Formula  Space group  Case  Theory  Result
LuMg2Cr3S8  R-3m  -  r²SCAN  CBM effective mass 1.20 m0
Sn2GeS3Se3  P3m1  -  PET-OMat-S+D3(BJ) (machine-learned potential)  volume per atom 23.0 Å³/atom
Sc5ZrIr4  P4/mmm  -  r²SCAN  electron occupation of the 3d subshell per scandium atom 1.8; normalized first moment of the occupied Sc 3d projected density of states about EF -2.65 eV; electron occupation of the 4d subshell per zirconium atom 3.3; normalized first moment of the occupied Zr 4d projected density of states about EF -0.96 eV; electron occupation of the 5d subshell per iridium atom 8.1; normalized first moment of the occupied Ir 5d projected density of states about EF -3.10 eV
SrCaZnAsP  Cmc21  (010) surface, ending in Sr over As, from the bulk band edges  r²SCAN  surface electron affinity χ 1.73 eV